Simulation summary

Calculations on LiCaCrF6 (P-31c) with r²SCAN+U and HSE06 yield a wavenumber of the most intense infrared band of 514 1/cm, a highest infrared intensity among the vibrational modes of 745 km/mol, an infrared intensity sum of 2751 km/mol and a max. polar LO freq. of 651 1/cm.
Calculations on Ba2Ag2AsP (P-6m2) with r²SCAN+rVV10 and r²SCAN yield a wavenumber of the most intense infrared band of 203 1/cm, a highest infrared intensity among the vibrational modes of 725 km/mol, an infrared intensity sum of 1873 km/mol and a max. polar LO freq. of 231 1/cm.
With r²SCAN+rVV10 and r²SCAN, we obtain for CdInPS (R3m) a wavenumber of the most intense infrared band of 267 1/cm, a highest infrared intensity among the vibrational modes of 473 km/mol, an infrared intensity sum of 1381 km/mol and a max. polar LO freq. of 348 1/cm.
With r2SCAN, we obtain for LaNbO4 (Cmc2_1) a wavenumber of the most intense infrared band of 44 1/cm, a highest infrared intensity among the vibrational modes of 1814 km/mol, an infrared intensity sum of 9834 km/mol and a max. polar LO freq. of 838 1/cm.
Calculations on BaSr3Mn4O12 (P-6m2) with r²SCAN+U and HSE06 yield a wavenumber of the most intense infrared band of 347 1/cm, a highest infrared intensity among the vibrational modes of 5942 km/mol, an infrared intensity sum of 23636 km/mol and a max. polar LO freq. of 798 1/cm.
Calculations on AgMnPdO4 (Imma) with r²SCAN+U and HSE06 yield a wavenumber of the most intense infrared band of 478 1/cm, a highest infrared intensity among the vibrational modes of 1328 km/mol, an infrared intensity sum of 4193 km/mol and a max. polar LO freq. of 604 1/cm.
With r2SCAN, we obtain for K2NiF4-type Ca2GeO4 (I4/mmm) a wavenumber of the most intense infrared band of 310 1/cm, a highest infrared intensity among the vibrational modes of 1517 km/mol, an infrared intensity sum of 5524 km/mol and a max. polar LO freq. of 808 1/cm.
Calculations on K4Nb2Si8O23 (P-1) with r2SCAN yield a wavenumber of the most intense infrared band of 984 1/cm, a highest infrared intensity among the vibrational modes of 5813 km/mol, an infrared intensity sum of 31788 km/mol and a max. polar LO freq. of 1209 1/cm.
With r²SCAN and HSE06, we obtain for double perovskite LiSm2IrO6 a wavenumber of the most intense infrared band of 564 1/cm, a highest infrared intensity among the vibrational modes of 753 km/mol, an infrared intensity sum of 8844 km/mol and a max. polar LO freq. of 711 1/cm.
Calculations on BaIn2Te2Se2 (Cccm) with r²SCAN+rVV10 and r²SCAN yield a wavenumber of the most intense infrared band of 163 1/cm, a highest infrared intensity among the vibrational modes of 350 km/mol, an infrared intensity sum of 1140 km/mol and a max. polar LO freq. of 220 1/cm.
With r²SCAN+rVV10 and r²SCAN, we obtain for WMoSe4 (P-6m2) a wavenumber of the most intense infrared band of 287 1/cm, a highest infrared intensity among the vibrational modes of 85.5 km/mol, an infrared intensity sum of 125 km/mol and a max. polar LO freq. of 355 1/cm.
With r²SCAN+rVV10 and r²SCAN, we obtain for Hg2PCl2 (C2/m) a wavenumber of the most intense infrared band of 75 1/cm, a highest infrared intensity among the vibrational modes of 119 km/mol, an infrared intensity sum of 685 km/mol and a max. polar LO freq. of 361 1/cm.